First-principles data

Q: What does r²SCAN give for Sr3CaIrO6 [R-3c, #167]?
A: The Cp(300 K) is 239 J/(mol K), the specific heat (300 K) is 0.405 J g⁻¹ K⁻¹ and the electronic specific heat Cel is 3 J/(mol K).

Q: What does r²SCAN give for Pt13Ag3 [Amm2, #38]?
A: The ΔE_hull is 42 meV atom⁻¹, the atomisation energy per atom is 5.14 eV per atom, the density of states at the Fermi level is 1.26 per eV per atom, the unenhanced Sommerfeld coefficient γ is 47.7 mJ/(mol K²), the density is 19.07 g/cc and the formation energy per atom including spin-orbit coupling is 0.017 eV per atom.

Q: What does PET-OMAD-S (machine-learned potential) give for Sc5YN6 [P2/m, #10]?
A: The lowest zone-center optical phonon frequency (negative if imaginary) is 164.0 1/cm, the orientation-averaged linear thermal expansion coefficient αL(300 K) is 8.070 ppm/K, the average Grüneisen parameter at 300 K is 1.712, the constant-pressure heat capacity (Cp) at 300 K is 233.5 J/(mol K) and the entropy at 298.15 K is 196.9 J/(mol K).

Q: What does r²SCAN give for Sc4Si2N [I4/mmm]?
A: The ΔE_hull is 94 meV atom⁻¹, the atomisation energy per atom is 5.43 eV per atom, the density of states at the Fermi level is 0.73 per eV per atom, the unenhanced Sommerfeld coefficient γ is 12.04 mJ/(mol K²) and the density is 3.29 g/cc.

Q: What does r²SCAN give for VRh4Pt4 [I4/mmm]?
A: The ΔE_hull is 0.0 meV atom⁻¹, the atomisation energy per atom is 5.77 eV per atom, the density of states at the Fermi level is 0.76 per eV per atom, the unenhanced Sommerfeld coefficient γ is 16.11 mJ/(mol K²), the density is 16.08 g/cc and the formation energy per atom including spin-orbit coupling is -0.303 eV per atom.

Task: estimate the r²SCAN result for SrScPt2 [R-3m, #166].
Answer: ΔE_hull 106 meV atom⁻¹, atomisation energy per atom 5.30 eV per atom, density of states at the Fermi level 0.49 per eV per atom, unenhanced Sommerfeld coefficient γ 4.56 mJ/(mol K²), density 9.15 g/cc and formation energy per atom including spin-orbit coupling -0.956 eV per atom

Task: estimate the PBEsol+DMFT result for CoCu2 [P-3m1, #164].
Answer: electronic specific heat coefficient 26.382 mJ/(mol K²)

Task: estimate the r²SCAN result for CuTaO3 [C2/m, #12].
Answer: constant-volume heat capacity (Cv, 50 K) 23.0 J/(mol K), constant-volume heat capacity (Cv, 100 K) 48.5 J/(mol K), constant-volume heat capacity (Cv, 200 K) 79.5 J/(mol K), constant-volume heat capacity (Cv, 298 K) 96.5 J/(mol K), constant-volume heat capacity (Cv, 600 K) 115.5 J/(mol K) and constant-volume heat capacity (Cv, 1000 K) 121.0 J/(mol K)

Task: estimate the PET-MAD, by thermodynamic integration result for Ca3Pd3Ga8 [Immm, #71].
Answer: melting temperature from a universal interatomic potential 854 K, heat of fusion by a universal potential 153 kJ/mol and solid-to-liquid volume change predicted by a foundation-model potential 5.7 %

Task: estimate the r²SCAN result for MnPt4 [I4/m].
Answer: ΔE_hull 68 meV atom⁻¹, atomisation energy per atom 5.54 eV per atom, density of states at the Fermi level 1.09 per eV per atom, unenhanced Sommerfeld coefficient γ 12.85 mJ/(mol K²), density 18.35 g/cc and formation energy per atom including spin-orbit coupling -0.341 eV per atom

Task: estimate the r²SCAN result for SrMgAgAu [R3m, #160].
Answer: ΔE_hull 38 meV atom⁻¹, atomisation energy per atom 2.93 eV per atom, density of states at the Fermi level 0.43 per eV per atom, unenhanced Sommerfeld coefficient γ 4.04 mJ/(mol K²), density 6.81 g/cc and formation energy per atom including spin-orbit coupling -0.490 eV per atom

Q: What does r²SCAN give for Mg6In5Al [Immm, #71]?
A: The ΔE_hull is 17 meV atom⁻¹, the atomisation energy per atom is 2.26 eV per atom, the density of states at the Fermi level is 0.35 per eV per atom, the unenhanced Sommerfeld coefficient γ is 10.0 mJ/(mol K²) and the density is 4.69 g/cc.

Q: What does r²SCAN give for Hf3Co2 [Immm, #71]?
A: The ΔE_hull is 171 meV atom⁻¹, the atomisation energy per atom is 5.87 eV per atom, the density of states at the Fermi level is 0.96 per eV per atom, the unenhanced Sommerfeld coefficient γ is 11.30 mJ/(mol K²), the density is 12.78 g/cc and the formation energy per atom including spin-orbit coupling is -0.170 eV per atom.

Task: estimate the r²SCAN result for Pd7SnP2 [I4/mmm, #139].
Answer: ΔE_hull 16 meV atom⁻¹, atomisation energy per atom 4.40 eV per atom, density of states at the Fermi level 0.47 per eV per atom, unenhanced Sommerfeld coefficient γ 11.2 mJ/(mol K²), density 9.90 g/cc and formation energy per atom including spin-orbit coupling -0.518 eV per atom

Q: What does r²SCAN give for Bi2MgO4 [C2/m, #12]?
A: The phonon contribution to the entropy (T = 50 K) is 21.0 J/(mol K), the phonon contribution to the entropy (T = 100 K) is 55.3 J/(mol K), the phonon contribution to the entropy (T = 200 K) is 119.7 J/(mol K), the phonon contribution to the entropy (T = 298 K) is 172.9 J/(mol K), the phonon contribution to the entropy (T = 600 K) is 282.8 J/(mol K) and the phonon contribution to the entropy (T = 1000 K) is 368.9 J/(mol K).

Task: estimate the PBEsol+DMFT result for TiGeTe [P4/nmm, #129] (at the lattice parameters of HfGeTe).
Answer: electronic specific heat coefficient 2.541 mJ/(mol K²)

Task: estimate the r2SCAN+U result for MgNiO3 [R-3, #148].
Answer: constant-volume heat capacity (Cv, 50 K) 4.0 J/(mol K), constant-volume heat capacity (Cv, 100 K) 20.5 J/(mol K), constant-volume heat capacity (Cv, 200 K) 60.5 J/(mol K), constant-volume heat capacity (Cv, 298 K) 85.5 J/(mol K), constant-volume heat capacity (Cv, 600 K) 112.5 J/(mol K) and constant-volume heat capacity (Cv, 1000 K) 120.0 J/(mol K)

Task: estimate the r²SCAN result for Hf4MoS [C2/m, #12].
Answer: ΔE_hull 59 meV atom⁻¹, atomisation energy per atom 6.24 eV per atom, density of states at the Fermi level 0.52 per eV per atom, unenhanced Sommerfeld coefficient γ 7.38 mJ/(mol K²), density 11.66 g/cc and formation energy per atom including spin-orbit coupling -0.567 eV per atom

Q: What does r²SCAN give for MgCuAs2 [Fmmm, #69]?
A: The ΔE_hull is 130 meV atom⁻¹, the atomisation energy per atom is 3.06 eV per atom, the density of states at the Fermi level is 0.37 per eV per atom, the unenhanced Sommerfeld coefficient γ is 3.52 mJ/(mol K²) and the density is 5.47 g/cc.

Task: estimate the r2SCAN+rVV10 result for TaS3 [P21/m].
Answer: phonon contribution to the entropy (T = 50 K) 7.2 J/(mol K), phonon contribution to the entropy (T = 100 K) 26.0 J/(mol K), phonon contribution to the entropy (T = 200 K) 67.6 J/(mol K), phonon contribution to the entropy (T = 298 K) 100.8 J/(mol K), phonon contribution to the entropy (T = 600 K) 165.6 J/(mol K) and phonon contribution to the entropy (T = 1000 K) 215.6 J/(mol K)

Q: What does r²SCAN give for CaLa7 [Fm-3m, #225]?
A: The ΔE_hull is 25 meV atom⁻¹, the atomisation energy per atom is 3.67 eV per atom, the density of states at the Fermi level is 1.03 per eV per atom, the unenhanced Sommerfeld coefficient γ is 19.36 mJ/(mol K²) and the density is 5.61 g/cc.

Q: What does r²SCAN give for TaGe2 [P4/nmm]?
A: The ΔE_hull is 91 meV atom⁻¹, the atomisation energy per atom is 5.37 eV per atom, the density of states at the Fermi level is 0.34 per eV per atom, the unenhanced Sommerfeld coefficient γ is 2.37 mJ/(mol K²), the density is 10.69 g/cc and the formation energy per atom including spin-orbit coupling is -0.131 eV per atom.
In experiments on TaGe2 (CrSi2 type, P6222), the density is 11.392 g/cm³ (X-ray density).

Task: estimate the r²SCAN result for Ti3Nb3Ir2 [R32, #155].
Answer: ΔE_hull 0.0 meV atom⁻¹, atomisation energy per atom 6.53 eV per atom, density of states at the Fermi level 0.60 per eV per atom, unenhanced Sommerfeld coefficient γ 11.36 mJ/(mol K²), density 10.3 g/cc and formation energy per atom including spin-orbit coupling -0.592 eV per atom

Q: What does r²SCAN give for amorphous W57B31Nb12 (remark: a learned potential made the glass)?
A: The density of states at the Fermi level is 0.45 per eV per atom and the bare band specific-heat coefficient γb is 1.3 ×10⁻⁴ k_B/K per atom.